{"formula": "KCd(NO2)3", "sg": "R3", "xc": "r2SCAN", "largest electro-optic tensor element rij [pm/V]": 3.37, "max. electro-optic FOM (n³r) [pm/V]": 15.1, "maximum electro-optic figure of merit n³r/ε (ε along the field) [pm/V]": 2.08}
{"formula": "Sr₂Ca₂SbAsO", "sg": "I4mm", "xc": "r2SCAN and r2SCAN+rVV10", "largest electro-optic tensor element rij [pm/V]": 2.21, "max. electro-optic FOM (n³r) [pm/V]": 43.3, "maximum electro-optic figure of merit n³r/ε (ε along the field) [pm/V]": 2.48}